Simulation summary

Task: estimate the PET-MAD-S 1.6 (machine-learned potential) result for cubic intermetallic ZrCu4Al (F-43m).
Answer: polycrystalline longitudinal sound velocity 5.131 km/s, vt (polycrystal) 2.655 km/s and Debye temperature from elastic constants 368.7 K